Calculated properties

At the the study of adsorption in BEEF-vdW (on RPBE's structures) level, ordered ScSb₀.₅As₀.₅(10-14) (#166) (slab: large) shows a BEEF-vdW ensemble uncertainty in the O adsorption energy of 0.34 eV.